DFT results

formula  symmetry  method  result  experimental value
Pt3SeS2  P42/mmc  HSE06 hybrid DFT  computed least direct gap 1.53 eV  -
Ge (germanium)  P4_32_12  r2SCAN meta-GGA  energy above hull 177 meV/atom; cohesive energy 3.70 eV/atom; density 5.77 g/cm³  density = 5880 kg/m³, or 5.88 g/cm³ (γ, tP12, metastable, decompressed from high pressure); Ge (Fd-3m): cohesive energy = 3.85 eV per atom (experimental)
In2RhZr6  P-62m  r2SCAN meta-GGA  formation energy -0.43 eV/atom  -
CrMnO3  P-1  r2SCAN+U  bulk over shear modulus 2.13; longitudinal sound speed 7.99 km/s; transverse sound speed 4.29 km/s; mean sound speed 4.79 km/s; Debye temperature 662 K; minimum lattice thermal conductivity 2.0 W/(m K)  -